Computed values

Experimentally, KCl (Fm-3m) has a cohesive energy of 154.7 kcal/mol (enthalpy of atomisation at 298 K). AFQMC predicts that KCl (Cmcm) has a cohesive energy per atom of 3.285 eV/atom.